Calculated properties

Formula, Space group, System, Theory, Result
Sc4Zn, No. 139, -, DFT-r2SCAN, width of the hyperbolic region 0.00 eV; average interband contribution to Im(ε) in the 800–2500 nm range 30
InVO4-III, -, vanadium antisite on the indium site, r2SCAN with HSE06 band edges, emission linewidth at 300 K for hole capture by the 0 charge state 0.57 eV